crystal	symmetry	method	remark	monolayer total magnetic moment [μB per formula unit]	layer height h from lowest to highest nucleus [Å]	d$_{interlayer}$ (bulk) [Å]	minimum interlayer atom–atom distance [Å]
CuPt$_2$F$_{12}$ (copper platinum fluoride)	P$\bar{1}$	r2SCAN+rVV10	The free layer's work function lies outside the usual range, so it may be wrong	3	6.98	7.85	2.75